{"compound": "trigonal ScTi2Ru3", "space_group": "P-3m1, No. 164", "system": "(11-22)-oriented surface", "method": "r2SCAN", "surface energy per unit area [J/m²]": 2.70}